Simulation summary

Sr2GaAlSe5 (space group Cmc2_1, no. 36), 300 K; r2SCAN+rVV10; lattice thermal conductivity (a) 2.2 W/(m K); lattice thermal conductivity (b) 0.70 W/(m K); lattice thermal conductivity (c) 0.93 W/(m K)